Compound & Space group & Theory & Result \\
\hline
CsGd2Ag3Se5 & Cmcm & r2SCAN+rVV10 & average Bader charge of Cs 0.79 e; average Bader charge of Ag 0.25 e; average Bader charge of Gd 1.85 e; average Bader charge of Se -1.05 e \\
CaRh$_{4}$Ga$_{2}$Si & R$\bar{3}$m & r2SCAN & average Bader charge of Ca 1.33 e; average Bader charge of Rh -0.82 e; average Bader charge of Ga 0.41 e; average Bader charge of Si 1.13 e \\